First-principles data

r2SCAN meta-GGA predicts that the calcium holmium tantalum oxide Ca$_2$HoTaO$_6$ in P2$_1$/c, no. 14 has a static dielectric constant of 31. In the lab, Ca(Ho0.5Ta0.5)O3 (alloy, perovskite, P21/c) shows a static permittivity of 28 (ceramic, microwave frequency).
DFT (PBEsol) predicts that ScMg$_2$Se$_3$F in P$\bar{6}$m2, no. 187 (-1.5% (0001) biaxial strain) has a static dielectric constant of 20.
r²SCAN+rVV10 gives the strontium lead iodide SrPbI$_4$ in Pmc2$_1$, no. 26 a static dielectric constant of 24.
HSE06 hybrid DFT predicts that CsClF4 in C2/m has a static dielectric constant of 10.
DFT (PBEsol) gives the lithium cadmium indium sulfide LiCdInS$_2$ in P3m1, no. 156 a static dielectric constant of 11.
r2SCAN meta-GGA predicts that the potassium silver oxide KAgO in I4/mmm, no. 139 has a static dielectric constant of 6.